DFT results

CuBiS2 [I-42d]; HSE12s; conventional cell volume (Z = 4): 396.6 Å³
Ti7N6 [R-3]; r2SCAN meta-GGA; unit-cell volume (hexagonal axes): 397.0 Å³; number of atoms in the cell: 39
SrMg2Sb2O8 [P-3]; MACE-MPA-0 (machine-learned potential); unit cell volume (13 atoms): 233.3 Å³
NiGa2O4 [P-3m1]; r²SCAN+rVV10; volume of the conventional unit cell (Z = 1): 75.84 Å³
C15 HfV2; revTPSS; conventional cell volume (24 atoms): 380.2 Å³; volume per atom: 15.84 Å³
In2B2PSb3 [R3m]; HSE06 hybrid DFT; conventional cell volume (hexagonal axes): 566.1 Å³; number of atoms in the cell: 24; volume per atom: 23.59 Å³
Ba3SrSn2O8 [Amm2]; DFT (PBEsol); unit cell volume: 444.5 Å³; number of formula units Z: 2
CoSbSe [Pmn21]; r2SCAN meta-GGA; unit cell volume: 111.4 Å³; number of atoms in the cell: 6
ordered Sn0.5Ge0.25Si0.25O2 [Cmm2]; MACE-MPA-0 (machine-learned potential); unit cell volume: 254.9 Å³; number of atoms in the cell: 24
claudetite II (As2O3); HSE06+D3; cell volume: 317.8 Å³; number of formula units Z: 4
Sc4Li3AgSe8 [I-4]; r2SCAN meta-GGA; volume of the unit cell: 681.8 Å³; number of atoms in the cell: 32; volume per atom: 21.31 Å³
Ti3SiO6 [Pbcm]; r²SCAN+U; unit cell volume (40 atoms): 430.8 Å³; volume per atom: 10.77 Å³
KSrNbSbO6 [F-43m]; r2SCAN meta-GGA; unit cell volume (40 atoms): 546.9 Å³
TiTaV4 [F-43m]; r2SCAN meta-GGA; volume of the conventional unit cell (24 atoms): 356.2 Å³
SiGe [C2/c]; Tersoff (force field); unit cell volume: 340.4 Å³; number of formula units Z: 8
Ba2AuBi [Fm-3m]; r²SCAN+rVV10; unit cell volume: 567.4 Å³; number of atoms in the cell: 16
HfSeS [P-3m1]; PET-OMat-S+D3(BJ) (machine-learned potential); volume of the conventional unit cell: 274.1 Å³; number of formula units Z: 4
Nb2Ni [I4/mcm]; TM; volume of the conventional unit cell: 185.2 Å³; number of atoms in the cell: 12
ZrBeSb [P6_3/mmc]; r2SCAN meta-GGA; unit cell volume: 107.8 Å³; number of formula units Z: 2
HgAl2Te2Se2 [P1]; HSE06 hybrid DFT; unit cell volume: 207.0 Å³; number of atoms in the cell: 7; volume per atom: 29.57 Å³
NiMo2Cl8 [C2/m]; r²SCAN+U+rVV10; conventional cell volume (Z = 2): 506.0 Å³
CoCu3 [Cmcm]; DFT (PBEsol); unit cell volume (Z = 4): 178.0 Å³
CaY4Cu4Zn [P4/m]; r2SCAN meta-GGA; unit cell volume (Z = 1): 213.9 Å³
kesterite Ag2ZnSiSe4; r²SCANh; unit cell volume: 385.4 Å³; number of atoms in the cell: 16
Y4NiMn3O12 [P-1]; r²SCAN+U; cell volume V (20 atoms): 221.8 Å³
YSF [P-6m2]; SevenNet-l3i5 (machine-learned potential); unit cell volume: 50.81 Å³; number of atoms in the cell: 3
MnCoB2 [Pmn2_1]; MACE-MPA-0 (machine-learned potential); unit cell volume: 61.75 Å³; number of atoms in the cell: 8
Mn2Fe3Ga3 [Pmmm]; r2SCAN meta-GGA; unit-cell volume: 103.6 Å³; number of formula units Z: 1
TiTaC2 [P4/mmm]; r2SCAN meta-GGA; unit cell volume (Z = 1): 42.60 Å³; volume per atom: 10.65 Å³
AsGaAl2N4 [Pm]; DFT (PBEsol); unit cell volume (8 atoms): 92.00 Å³
Mg2VPt5B2 [P4/mbm]; DFT (PBE); cell volume (20 atoms): 280.6 Å³; volume per atom: 14.03 Å³
La2CN2O2 [P-3m1]; r2SCAN meta-GGA; unit cell volume (7 atoms): 116.4 Å³